| Crystal | System | Functional | Remark | Core-level shift in the initial-state approximation [eV] |
|---|---|---|---|---|
| cubic B7ClCu3O13 boracite | Cu 2p core level, reference: copper, in space group 225 | r²SCAN | Divalent Cu's line probably comes out about 2 eV too low, so even the shift's sign may be wrong | -0.40 |